r2SCAN+rVV10 predicts that BaGeAs2 [I-42d] has a unit cell volume of 446.9 Å³ and a number of formula units Z of 4. HSE06 gives HfVInN [P-3m1] a conventional cell volume (Z = 2) of 119.8 Å³. PBE gives AsVO4 [Cmcm] a conventional cell volume of 290.9 Å³, a number of formula units Z of 4 and a volume per atom of 12.12 Å³. r2SCAN predicts that Ca3Au4Bi [R-3m] has a unit cell volume (hexagonal axes, Z = 3) of 565.0 Å³.